First-principles data

orthorhombic gallium sesquiselenide (space group Imm2), conduction-band electrons by r2SCAN + SOC -> peak τ-scaled power factor σS²/τ at 300 K under the constraint abs(S) ≥ 100 μV K⁻¹ 1.7 ×10¹⁰ W/(m K² s), peak τ-scaled power factor σS²/τ at 600 K under the constraint abs(S) ≥ 100 μV K⁻¹ 20 ×10¹⁰ W/(m K² s)
Li2MnN2 (space group P-3m1) by r²SCAN -> theoretical energy gap 1.35 eV
amorphous Fe56B26Cr18 by r²SCAN (remark: a learned potential made the glass) -> dens. 7.02 g/cc
TaNiP2 (space group Pnma) by r²SCAN -> partial DOS of Ta 5d states at E_F per eV and Ta atom 0.30, partial DOS of Ni 3d states at E_F per eV and Ni atom 0.34, partial DOS of P 3p states at E_F per eV and P atom 0.15
sodium tetraiodoindate (NaInI4) (space group P212121) by r2SCAN+rVV10 -> mass per unit volume 4.43 g/cc, cohesive energy (E_coh) 2.49 eV/atom
film of NbGa3(001) on CdO(100) by r2SCAN+rVV10 -> shortest nearest-neighbor distance across the interface 1.93 Å, interface dipole potential step ΔV 0.54 eV
KLiMoO4 (space group Cc) by r²SCAN -> magnitude of the Li quadrupole coupling constant 0.058 MHz, highest nuclear quadrupole resonance frequency of lithium 0.029 MHz, V_zz at the Mo nucleus 1.14 ×10²¹ V/m², asymmetry parameter of the electric field gradient at Mo 0.63, magnitude of the Mo quadrupole coupling constant 0.606 MHz, highest nuclear quadrupole resonance frequency of molybdenum 0.170 MHz
Au3Cd2 (space group I4/mmm) by r²SCAN -> lowest Γ-point phonon frequency excluding acoustic modes (imaginary reported as negative) 47.54 cm-1
chalcopyrite magnesium silicon arsenide, (100) biaxial strain, ε = -0.8% by PBEsol -> lowest Γ-point phonon frequency excluding acoustic modes (imaginary reported as negative) 69.04 cm-1, mean κ_lat (T = 300 K) 10.73 W m-1 K-1, κ_L (⊥ c, 300 K) 10.94 W m-1 K-1, lattice thermal conductivity κ_L along c at 300 K 10.31 W m-1 K-1, directionally averaged lattice thermal conductivity at 300 K without isotope scattering 10.84 W m-1 K-1
α-lithium nitridovanadate by r²SCAN -> in-plane (ab) hole effective mass 1.0 mₑ, hole effective mass along the c axis 2.7 mₑ
InSH (space group Pm), uniaxial strain ∥ [001]: -1% by r2SCAN+D4 -> theoretical direct gap E_g,dir 2.202 eV
Ag2VPO6 (space group C2/m), under biaxial strain of +2% in the (010) plane, other dimensions fixed by PBEsol (remark: without LO-TO splitting) -> highest-frequency Γ mode without LO–TO splitting 1017 cm-1
Sc3Co2NiSn3 (space group P-62m) by r²SCAN -> theoretical energy gap 0.00 eV
Rb2SrHfO4 (space group P2/c) by r2SCAN+rVV10 -> theoretical smallest direct band-gap energy E_g,dir 4.15 eV
Hg2ZnSe3 (space group Cc), (010) surface, ending in HgZnSe over Se and, on the other side, ending in HgSe over HgSe by r2SCAN+rVV10 -> average surface energy 0.37 J/m^2, average isotropic surface stress (positive = tensile) 0.3 N/m
CsK2Bi (space group Fm-3m) by r2SCAN+rVV10 shifted to the HSE06 gap -> 589 nm absorption coefficient due to k-conserving transitions 19 per μm, maximum theoretical PV efficiency for a 0.5-micrometer-thick absorber (direct absorption only) 30.4 %
Ca3ZrSi2O9 (space group P21/c) by r²SCAN -> ε_inf 3.12, ionic contribution to the dielectric constant 8.44, refractive index 1.77, birefringence 0.027, normal-incidence reflectivity from ε_∞ 0.077, electronic polarizability 19.3 Å³ per formula unit [observed: refractive index = 1.658 (baghdadite, at 589 nm, middle principal value)]
Ag4Au2Ga (space group Cmmm) by r²SCAN -> nearest-neighbour Au–Ga distance 2.62 Å, nearest-neighbour Ag–Ga distance 2.80 Å, nearest-neighbour Ag–Au distance 2.83 Å
Ta9VO25 (space group I-4), iron dopant on a tantalum site (Fe_Ta), 8g (0.12, 0.68, 1.0), in the defect's most favourable growth limit by r2SCAN with HSE06 band edges (remark: further charges may be stable) -> E_f(q = -3, E_F = E_VBM) 9.33 eV
Cu3In (space group P63/mmc) by LDA -> shear modulus 41 GPa, E 113 GPa
La3WO7 (space group P21/m) by r2SCAN+U -> atomic volume 14.9 Å³ per atom
FeU2S5 (space group C2/c), 600 K by r²SCAN -> phonon frequency below which 50% of the heat is carried for a grain size of 100 nm 42 cm-1, phonon frequency below which 90% of the heat is carried for a grain size of 100 nm 119 cm-1
Ba2HfSe2S2 (space group I4/mmm), sulfur monovacancy (VS), defect formation energy minimized over growth conditions by r2SCAN+rVV10 with HSE06 band edges (remark: further charges may be stable) -> E_f(q = +2, E_F = E_VBM) -1.64 eV, E_f(q = +1, E_F = E_VBM) -0.26 eV, E_f(q = 0, E_F = E_VBM) 1.14 eV
CaMgOS (space group Pca21) by r²SCAN -> electron effective mass m* 0.53 mₑ
RbSnBrCl2 (space group P21/m) by HSE06 -> theoretical smallest direct band-gap energy E_g,dir 3.61 eV, theoretical band gap with SOC 3.48 eV, theoretical lowest direct bandgap including spin-orbit interaction 3.54 eV
CaZnPb (space group P63mc), at 0.5 GPa by PBEsol+D3(BJ) -> near-Fermi-level density of states (DOS, window half-width ≈ 0.2 eV) 0.124 states/eV per atom
I4/mmm TaNi2(001) on Cmcm SnSe(010) by r2SCAN+rVV10 with HSE06 band edges (remark: this method failed a lab check: a barrier's change between two metals on one substrate) -> n-type Schottky barrier 0.0164 eV, p-type Schottky barrier 0.473 eV
NaBaTaSe4 (space group P21/m) by r2SCAN+rVV10 -> mean atoms-in-molecules (AIM) basin volume for Na 10.4 Å^3, mean atoms-in-molecules (AIM) basin volume for Ba 27.9 Å^3, mean atoms-in-molecules (AIM) basin volume for Ta 15.7 Å^3, mean atoms-in-molecules (AIM) basin volume for Se 39.0 Å^3
Sr2MnAsO6 (space group I4/m) by r2SCAN+U -> μ_Mn 3.33 μ_B
NiCoTe4 (space group C2/m) by r2SCAN+rVV10 -> exfoliation energy 35.1 meV Å⁻², exfoliation energy E_exf 148 meV per atom, E_exf (lower-energy stacking) 35.6 meV Å⁻², N(E_F) of the monolayer 0.29 per eV per atom, work function of the layer 5.03 eV
H-type lanthanum pyrosilicate (space group P-1), lanthanum vacancy (V_La) diffusion, ion charge: 3, path: the easiest by r2SCAN on a learned potential's paths -> diffusion barrier 2.91 eV
CaGa5 (space group I4/mmm) by r²SCAN -> unscreened free-carrier plasma energy ħω_p 5.17 eV, smallest principal value of unscreened ħω_p 1.48 eV, lowest volume plasmon energy E_p 13.50 eV, solar absorptance of an opaque sample 37 %, fraction of daylight transmitted by a 10-nm-thick film 16 %, hyperbolic window width 0.53 eV